Na<sub>5</sub>Li<sub>3</sub>S<sub>4</sub> [Pm] was studied in r2SCAN (remark: doubtful: the cell and its end members may not have kept one structure), where its excess enthalpy over a mechanical mixture of Pnma Li<sub>2</sub>S and Pnma Na<sub>2</sub>S equals 1.174 meV atom⁻¹.